Simulation summary

compound	symmetry	case	theory	lowest optical phonon frequency at Γ (imaginary shown as negative) [cm^-1]
SrSbNO2	Ima2	-	LDA	-72.61
tetragonal CuGa<sub>2</sub>PS<sub>2</sub>	I-4m2	-	LDA	78.40
tetragonal MnPbAl<sub>2</sub>	I4/mmm	-	HISS	50.46
rhombohedral Zn<sub>3</sub>N<sub>2</sub>	R-3c	-	PBEsol	82.56
monoclinic WAlO<sub>4</sub>	C2/m	biaxial ε<sub>∥</sub> = -0.5%, (010) plane	r2SCAN	154.0
CrB-type VB	Cmcm	biaxial ε<sub>∥</sub> = +2.4%, (100) plane	vdW-DF3-opt2	269.0
monoclinic RhBr<sub>3</sub>	C2/m	-	rVV10	70.91
tetragonal Li<sub>2</sub>TlSbO<sub>4</sub>	I-42m	-	HISS+SOC	70.04
tetragonal GeS<sub>2</sub>	I-42d	-2.4% [110] uniaxial strain	PBEsol	88.09
orthorhombic Ti<sub>2</sub>Pb	Cmcm	-	r2SCAN	70.22
Au4BSi	C2/m	-	PBEsol	-228.8
orthorhombic ordered AlAs<sub>0.75</sub>Sb<sub>0.25</sub>	Amm2	-	LDA	56.32